DFT results

Calculations on a small electron polaron in CaGe(BO3)2 (R-3) with r2SCAN yield an E_trap of 0.91 eV, an energy level below the conduction band minimum of 2.78 eV, a strain energy of the distorted lattice of 1.87 eV and a hopping barrier of 0.59 eV.